[r2SCAN with HSE06 band edges] KGeO(PO4) [Pna21], Tm on K's site, site 4a at 0.12 0.78 0.25 (remark: further charges may be stable): zero-phonon energy for hole capture at a centre of charge 0 = 3.51 eV, relaxation energy for hole capture in charge state 0 = 1.53 eV, average phonon energy for hole capture in charge state 0 = 64 meV, lower-bound estimate of the Huang–Rhys parameter S for hole trapping in charge state 0 = 23.9, classical barrier height E_b for nonradiative h⁺ capture at q = 0 = 0.64 eV, photoluminescence peak energy for radiative recombination of a valence-band hole with the defect in charge state 0 = 1.98 eV
[r2SCAN with HSE06 band edges] CaV2O6 [C2/m], V on Ca's site: zero-phonon transition energy for electron capture by the q = +2 defect = 2.43 eV, d_FC (electron capture, initial charge state +2) = 0.50 eV, mean energy of the phonons coupled to electron capture by a center of charge +2 = 78 meV, lower bound on the electron–phonon coupling strength (Huang–Rhys S) for electron capture at defect charge +2 = 6.4, classical nonradiative multiphonon (NMP) barrier for electron capture in charge state +2 = 1.87 eV, photoluminescence peak energy for radiative recombination of a conduction-band electron with the defect in charge state +2 = 1.93 eV
[HSE06] diamond (carbon), Na_C: zero-phonon energy for hole capture at a centre of charge -1 = 3.38 eV, relaxation energy for hole capture in charge state -1 = 0.10 eV, average phonon energy for hole capture in charge state -1 = 102 meV, classical barrier height E_b for nonradiative h⁺ capture at q = -1 = 27.69 eV, photoluminescence peak energy for radiative recombination of a valence-band hole with the defect in charge state -1 = 3.28 eV, luminescence band width at room temperature for capture of a hole by the defect with charge -1 = 0.24 eV
[HSE06] orthorhombic strontium stannate (SrSnO₃) [Imma, no. 74], N_O, on the 8g position, fractional coordinates 0.25, 0.04, 0.25 (remark: The perfect crystal gains by a distortion that a defect or a carrier set off in another calculation, so it is probably unstable at 0 K, and these numbers are for the undistorted form): zero-phonon energy for hole capture at a centre of charge -1 = 2.24 eV, relaxation energy for hole capture in charge state -1 = 1.10 eV, average phonon energy for hole capture in charge state -1 = 50 meV, lower-bound estimate of the Huang–Rhys parameter S for hole trapping in charge state -1 = 22.0, classical barrier height E_b for nonradiative h⁺ capture at q = -1 = 0.30 eV, photoluminescence peak energy for radiative recombination of a valence-band hole with the defect in charge state -1 = 1.14 eV
[r2SCAN+rVV10 with HSE06 band edges] Li2Ba2SbAs [P-6m2], C on Sb's site: zero-phonon energy for hole capture at a centre of charge -1 = 0.68 eV, relaxation energy for hole capture in charge state -1 = 0.39 eV, average phonon energy for hole capture in charge state -1 = 25 meV, lower-bound estimate of the Huang–Rhys parameter S for hole trapping in charge state -1 = 15.6, classical barrier height E_b for nonradiative h⁺ capture at q = -1 = 0.05 eV
[r2SCAN with HSE06 band edges] Sr2ZnN2 [I4/mmm], Mn on Zn's site: zero-phonon transition energy for electron capture by the q = +1 defect = 1.03 eV
[r2SCAN with HSE06 band edges] rhombohedral KTlO₂ [R3̄m, no. 166], V_Tl: zero-phonon transition energy for electron capture by the q = +2 defect = 1.20 eV, d_FC (electron capture, initial charge state +2) = 0.91 eV, mean energy of the phonons coupled to electron capture by a center of charge +2 = 62 meV, lower bound on the electron–phonon coupling strength (Huang–Rhys S) for electron capture at defect charge +2 = 14.6, classical nonradiative multiphonon (NMP) barrier for electron capture in charge state +2 = 0.02 eV
[r2SCAN with HSE06 band edges] monoclinic CdZn₂S₃ [Cc, no. 9], S_Zn, site at 0.0 0.25 0.5, multiplicity 4, Wyckoff letter a: zero-phonon energy for hole capture at a centre of charge -1 = 1.81 eV, relaxation energy for hole capture in charge state -1 = 1.04 eV, photoluminescence peak energy for radiative recombination of a valence-band hole with the defect in charge state -1 = 0.76 eV, luminescence band width at room temperature for capture of a hole by the defect with charge -1 = 0.56 eV
[r2SCAN with HSE06 band edges] CaMgB14 [Imma], B vacancy, site 8h at 0 0.14 0.38: zero-phonon energy for hole capture at a centre of charge 0 = 1.04 eV, relaxation energy for hole capture in charge state 0 = 0.17 eV, average phonon energy for hole capture in charge state 0 = 90 meV, lower-bound estimate of the Huang–Rhys parameter S for hole trapping in charge state 0 = 1.9, classical barrier height E_b for nonradiative h⁺ capture at q = 0 = 1.13 eV, photoluminescence peak energy for radiative recombination of a valence-band hole with the defect in charge state 0 = 0.88 eV
[r2SCAN with HSE06 band edges] orthorhombic Sr₂ZrO₄ [Pbam, no. 55], N_O, on the 4g position, fractional coordinates 0.21, 0.05, 0 (remark: further charges may be stable): zero-phonon transition energy for electron capture by the q = 0 defect = 3.10 eV, d_FC (electron capture, initial charge state 0) = 1.37 eV, mean energy of the phonons coupled to electron capture by a center of charge 0 = 47 meV, lower bound on the electron–phonon coupling strength (Huang–Rhys S) for electron capture at defect charge 0 = 29.2, classical nonradiative multiphonon (NMP) barrier for electron capture in charge state 0 = 0.55 eV, photoluminescence peak energy for radiative recombination of a conduction-band electron with the defect in charge state 0 = 1.73 eV
[r2SCAN with HSE06 band edges] hexagonal Y2O2S [P-3m1], interstitial Y: zero-phonon energy for hole capture at a centre of charge +2 = 2.44 eV, relaxation energy for hole capture in charge state +2 = 0.54 eV, average phonon energy for hole capture in charge state +2 = 58 meV, lower-bound estimate of the Huang–Rhys parameter S for hole trapping in charge state +2 = 9.3, photoluminescence peak energy for radiative recombination of a valence-band hole with the defect in charge state +2 = 1.90 eV
[r2SCAN with HSE06 band edges] K7BaY2B15O30 [R32], O vacancy, site 18f at 0.01 0.82 0.08 (remark: further charges may be stable): zero-phonon energy for hole capture at a centre of charge +1 = 3.31 eV, relaxation energy for hole capture in charge state +1 = 2.93 eV, average phonon energy for hole capture in charge state +1 = 72 meV, classical barrier height E_b for nonradiative h⁺ capture at q = +1 = 0.01 eV